DFT results

crystal  symmetry  functional  rms displacement along one axis at 0 K (Hf) [Å]  rms displacement along one axis at 0 K (Zr) [Å]  rms displacement along one axis at 0 K (C) [Å]
HfZr2C3  P-3m1  r²SCAN  0.026  0.030  0.052